compound, symmetry, method, result
CuO, Cccm, r2SCAN+U, energy by which the lowest altermagnetic ordering is favored over its best non-AM competitor 6.3 meV per magnetic atom
TaNbPdPt, P4mm, r2SCAN, interband imaginary permittivity ε″ at 0.5 eV 28; interband imaginary permittivity ε″ at 0.75 eV 31; interband imaginary permittivity ε″ at 1 eV 41; interband imaginary permittivity ε″ at 1.25 eV 35; interband imaginary permittivity ε″ at 1.5 eV 29; interband imaginary permittivity ε″ at 2 eV 23